Calculations on monoclinic C₁₀H₁₄Cl₃NO₅ (space group P2₁) with r2SCAN+rVV10 yield a m_e* of 8.70 m0.
Calculations on triclinic C₇H₁₃CoN₁₂ (space group P1̄) with r2SCAN+rVV10 yield a m_e* of 27.00 m0.
Calculations on tetragonal Ga₄LiI₅ (space group I4) with r2SCAN+rVV10 yield a m_e* of 0.34 m0.
With r2SCAN+U, we obtain for ZnFe2F6 (space group P21/c) a m_e* of 0.54 m0.
With r2SCAN+SOC, we obtain for pyrochlore Zr₂La₂O₇ ((111)-plane biaxial strain: -1.2%) a m_e* of 1.08 m0.
Calculations on trigonal RhCaIO₆ (space group P3̄1c) with DFT (r2SCAN) yield a m_e* of 1.20 m0.
Calculations on Rb2SmYSe4 (space group P2/m) with r2SCAN+rVV10 yield a m_e* of 0.55 m0.
Calculations on monoclinic SnCd₂Cs₂Te₄ (space group C2/m) with DFT-PBEsol (remark: doubtful) yield a m_e* of 0.32 m0.
Calculations on hexagonal Ca₃RhC₃N₃ (space group P6₃/m) with DFT (r2SCAN) yield a m_e* of 0.80 m0.
Calculations on orthorhombic ScAgTeS (space group I2₁2₁2₁) with DFT (LDA) yield a m_e* of 0.65 m0.
With TASK, we obtain for tetragonal In₂MgGeN₄ (space group I4̄2m) a m_e* of 0.17 m0.
With DFT (r2SCAN), we obtain for tetragonal Na₂Cm₂Ti₃O₁₀ (space group I4/mmm) a m_e* of 0.66 m0.